Simulation summary

Compound; Symmetry; Theory; Unit cell volume (Z = 4) [Å³]
NaVSi2O6; C2/c; r²SCAN+U; 427.6